DFT results

r2SCAN meta-GGA predicts that ScPd2Au6 (C2/m, #12) has a minimum Pd–Au interatomic distance of 2.83 angstrom, a minimum Sc–Au interatomic distance of 2.84 angstrom and an Au–Au nearest-neighbor distance of 2.86 angstrom.